## AgMnCr4S8 (space group #216), at 600 kelvin
DFT (r2SCAN) results
cubic force at classical thermal amplitudes (% of harmonic): 25
percentage of the inverse lifetime of heat-carrying phonons due to four-phonon collisions: 12
percentage of lattice thermal conductivity from wave-like tunnelling: 6